{"compound": "orthorhombic LaNi2PN", "space_group": "Cmcm", "method": "optPBE-vdW", "unit cell volume [Å³]": 282.9, "number of formula units Z": 4, "volume per atom [Å³]": 14.14}